First-principles data

According to r2SCAN+U, VMg₂F₆ in P4₂/mnm (remark: the magnetic order is undecided) has a largest atomic moment of 2.28 μB, a magnetisation of 0.34 T and a lead of parallel spins over the best other order of 0.0 meV per magnetic atom.
According to r²SCAN, a neutral Ba vacancy defect (Vac_Ba) in Cu₅Ba₂F₁₄ in C2/c (Ba-rich limit) has a formation energy of 10.9 eV.
According to r2SCAN with spin–orbit coupling, conduction electrons in sodalite-type Al₆Ca₄O₁₃ has a highest power factor over relaxation time (300 K) of 2.9 ×10¹⁰ W/(m K² s), a highest power factor over relaxation time (600 K) of 8.0 ×10¹⁰ W/(m K² s) and a highest power factor over relaxation time (900 K) of 14 ×10¹⁰ W/(m K² s).
At the r2SCAN+rVV10 level, BiLaSbO₆ in P2₁/c shows a formation energy of -2.1 eV per atom.
At the r2SCAN+rVV10 level, IrTi₃Te₈ in R3̄m shows a shear modulus of 16.6 GPa, a Young's modulus of 41.9 GPa, a Poisson ratio of 0.26, a density of 6.82 g/cm³, a hydrostatic bulk modulus of 27.4 GPa and a universal anisotropy index of 1.5.
According to r2SCAN+rVV10, the Bi₂O₂Se (101) surface in I4/mmm has a surface energy of 0.7 J/m².
According to r²SCAN, the Mo₄NH₂ (111) surface in Pbam has a surface energy of 2.2 J/m².
At the r²SCAN level, Sc₂CuB₄O₁₀ in P2₁/c (absolute temperature 600 K) shows a lattice thermal conductivity within one 100 nm grain (a) of 3.4 W/(m K), a lattice thermal conductivity within one 100 nm grain (b) of 3.3 W/(m K) and a lattice thermal conductivity within one 100 nm grain (c) of 4.7 W/(m K).
At the r2SCAN+rVV10 level, PaSc₃Tl₃S₈ in R3̄m (remark: may be too low, without LO-TO splitting) shows a highest phonon frequency of 341 cm-1.
According to HSE, the Al–C complex (Al_Si–Cᵢ) in 4H-SiC has a transition level above valence band (-1/-2) of 3.12 eV and a transition level below conduction band (-1/-2) of 0.02 eV.
According to r2SCAN+rVV10, TiSe5 in Cmcm (at 600 K) (remark: metallic, and in good metals electrons carry most of the heat; the lattice part leaves out scattering by electrons, so may be too high) has a lattice thermal conductivity of 1.8 W/(m K), an isotopically pure lattice thermal conductivity of 1.8 W/(m K), a lattice thermal conductivity in 100 nm grains of 1.6 W/(m K), a lattice thermal diffusivity of 1.1 mm²/s, an isochoric heat capacity of 1.68 MJ/(m³ K) and a heat capacity weighted anharmonic linewidth percent of frequency of 4.7.
At the r2SCAN+U level, PuLiCsBr₅ in C2/c shows a magnetisation of 0.19 T.
At the r²SCAN level, Ga₅AuSc in P4/mmm shows a width of hyperbolic range of 0.00 eV and a mean interband ε2 from 800 to 2500 nm of 46.
According to HSE06 with r2SCAN's spin-orbit shift, 1L-SnS/1L-SnS₂ (remark: unreliable, as it has next to no gap) has a theoretical lower sheet's gap of 2.457 eV and a theoretical upper sheet's gap of 2.126 eV.
According to r2SCAN+rVV10 with HSE06 band edges, P-3m1 PtSe2(0001) on P-3m1 MgBr2(0001), fit 2 (remark: this method failed a lab check: a barrier's change between two metals on one substrate) has an electron barrier of 2.43 eV and a hole barrier of 3.03 eV.
According to r2SCAN+U, Li3MnSiO4(CO3) in P21/m has an electron mass (along b) of 2.8 m_e, an electron mass (at 15° from the normal to the bc plane) of 29 m_e and an electron mass (at 15° from c) of 42 m_e.
At the r²SCAN level, the AuAg₃F₈ (001) surface in C222 (terminated by a half layer of AgF₂ over Ag) shows a surface energy of 0.4 J/m².
At the r²SCAN level, PdNiLaSbAs in P4/nmm shows a formation energy of -1.0 eV per atom.
At the HSE level, a random solid solution of Ag₀.₆₂₅Cu₀.₃₇₅InSe₂ in I4̄2d shows a theoretical band gap with spin-orbit coupling of 0.81 eV and a theoretical gap bowing of 0.13 eV.
According to r2SCAN+rVV10, HgSO₄·3H₂O in Cc has a volume of 10 Å³ per atom.
According to r²SCAN, the Si(110)–PtSi interface, with interfacial Sb has an interface energy of 0.76 J/m².
At the r²SCAN level, SrCaO₄ in C2 shows an elastic constant (C11) of 151 GPa, an elastic constant (C12) of 67.9 GPa, an elastic constant (C13) of 74.2 GPa, an elastic constant (C22) of 121 GPa, an elastic constant (C23) of 48.0 GPa and an elastic constant (C33) of 136 GPa.
According to r²SCAN, Ca3Pd2Zn2P4 in P-3m1 has a mean Bader basin volume (Ca) of 13.5 Å³, a mean Bader basin volume (Pd) of 22.1 Å³, a mean Bader basin volume (Zn) of 14.2 Å³ and a mean Bader basin volume (P) of 25.4 Å³.
At the r²SCAN level, Zn₃PtHf₄ in Pmm2 shows an electrons per atom (filled shells, Hf 5d) of 3.3, a band centre from the Fermi level (filled shells, Hf 5d) of -2.03 eV, an electrons per atom (filled shells, Pt 5d) of 8.8, a band centre from the Fermi level (filled shells, Pt 5d) of -4.37 eV, an electrons per atom (filled shells, Zn 3d) of 9.9 and a band centre from the Fermi level (filled shells, Zn 3d) of -7.38 eV.